Calculated properties

We ran DFT-r2SCAN on tetragonal Ni2TiHfGe4 (P4mm, No. 99) and found that its average partial charge on hafnium by Bader partitioning is 1.60 e, its average partial charge on titanium by Bader partitioning is 1.38 e, its average partial charge on nickel by Bader partitioning is -0.30 e and its average partial charge on germanium by Bader partitioning is -0.60 e.

We ran r²SCAN+U+rVV10 on Na2CeMnCl8 (P2/m) and found that its average partial charge on sodium by Bader partitioning is 0.88 e, its average partial charge on cerium by Bader partitioning is 2.22 e, its average partial charge on manganese by Bader partitioning is 1.47 e and its average partial charge on chlorine by Bader partitioning is -0.68 e.

We ran DFT-r2SCAN on orthorhombic PdZr3S (Cmcm, No. 63) and found that its average partial charge on zirconium by Bader partitioning is 1.33 e, its average partial charge on palladium by Bader partitioning is -2.16 e and its average partial charge on sulfur by Bader partitioning is -1.82 e.

When hexagonal InTi4C2Sb (P-6m2, No. 187) is calculated with DFT-r2SCAN, the average partial charge on titanium by Bader partitioning is 1.49 e, the average partial charge on indium by Bader partitioning is -0.83 e, the average partial charge on carbon by Bader partitioning is -2.12 e and the average partial charge on antimony by Bader partitioning is -0.90 e.